Cu$_{2}$HgSnS$_{4}$ (Aem2) by PBEsol => density of states within about 0.4 eV of the Fermi energy 0.254 states/eV per atom, E − E(I$\bar{4}$2m ordering) 62.32 meV per atom
LiGeSe$_{2}$ (P$\bar{1}$), germanium monovacancy, crystallographic site 2i, (x, y, z) = (0.07, 0.62, 0.95) by r²SCAN with HSE06 band edges (remark: further charges may be stable) => (+2/+1) level relative to the valence band maximum 0.36 eV, (+2/+1) level's depth below the conduction band minimum 1.70 eV, (+1/0) level relative to the valence band maximum 0.58 eV, donor ionization energy (+1/0) 1.48 eV, (0/−2) level relative to the valence band maximum 1.25 eV, (0/−2) level's depth below the conduction band minimum 0.81 eV
Ni$_{8}$Pt$_{2}$Sn (C2/m) by HSE06 => theoretical energy gap 0.00 eV
Ba$_{2}$AuHfTe$_{5}$ (Cmc2$_{1}$) by r²SCAN+rVV10 => shortest Au–Te distance 2.62 Å, shortest Hf–Te distance 2.83 Å, shortest Ba–Te distance 3.42 Å
Ta$_{4}$Mn$_{3}$Ru (Pmmm) by r2SCAN => 450 nm reflectance 59 %, 550 nm reflectance 58 %, 633 nm reflectance 56 %, 650 nm reflectance 56 %
a-Mo$_{56}$Fe$_{27}$Zr$_{11}$W$_{6}$ by r2SCAN (remark: a learned potential made the glass; some cells are partly ordered) => harmonic phonon specific heat at 100 K 0.179 J/g·K, harmonic phonon specific heat at 150 K 0.224 J/g·K, harmonic phonon specific heat at 200 K 0.245 J/g·K, harmonic phonon specific heat at 250 K 0.256 J/g·K, harmonic phonon specific heat at 300 K 0.262 J/g·K, harmonic phonon specific heat at 400 K 0.269 J/g·K
C14H14Cl2N4Zn (P21), H vacancy, site 2a at 0.35 0.9 0.86, in equilibrium with the phases into which the crystal would decompose by r²SCAN+rVV10 with HSE06 band edges (remark: further charges may be stable) => defect formation energy with E$_{F}$ halfway between the VBM and CBM 2.70 eV
AgAlTe$_{2}$ (Pmn2$_{1}$) by r²SCAN+rVV10 => Pugh's ratio B/G 2.98, longitudinal sound velocity v$_{L}$ 3.49 km/s, speed of sound (transverse waves) 1.68 km/s, mean sound velocity v$_{m}$ 1.89 km/s, Debye temperature θ$_{D}$ 180 K, glass limit of κ$_{lat}$ 0.39 W m-1 K-1
R-3m LiCoO2(10-14) on Pnnm FeP2(101) by r²SCAN+rVV10 => ideal work of separation (W$_{sep}$) 1.90 J/m^2, shortest nearest-neighbour distance across the interface 1.75 Å, interface dipole Δ -0.876 eV
Pm-3m CoAl(100) on R-3 La4Ti3O12(0001) by r²SCAN+rVV10 (remark: this method failed a lab check: work of separation) => ideal work of separation (W$_{sep}$) 2.17 J/m^2
Sc$_{4}$BCl$_{6}$ (Pbam), temperature: 300 K by r2SCAN => median group speed of heat-carrying modes in the direction of poorest heat conduction 1.7 km/s, median τ of heat-carrying phonons along the direction of lowest κ 21 ps
Y$_{2}$Fe$_{4}$RhB$_{4}$ (Fmmm) by r2SCAN => n(B 2p) per atom summed over filled states 2.6, occupied B 2p band center relative to the Fermi level -3.60 eV
KNaRbIrH$_{6}$ (F$\bar{4}$3m) by PET-OMat-S+D3(BJ) (machine-learned potential) => lowest zone-center optical phonon frequency (negative if imaginary) -292.6 cm⁻¹
Rb$_{3}$ScCr$_{2}$Se$_{6}$ (C2/m) by r²SCAN+rVV10 => effective density of states for holes at T = 300 K 4.4e+19 cm⁻³, separation of the two highest valence bands in the VBM spin channel 0.00 eV, separation of the valence-band edges of the two spin channels 0.10 eV
K3NaMn2Cl9 (P-3m1) by r²SCAN+U+rVV10 => shortest Mn–Cl distance 2.38 Å, shortest Na–Cl distance 2.62 Å, shortest K–Cl distance 3.48 Å
quartz-type GeO$_{2}$, silicon substitutional on germanium adjacent to hydrogen at an interstitial site by HSE06 (remark: the host may rearrange around Si_Ge–H_i(-1); shallow levels aren't counted) => lowest stable net charge -1 e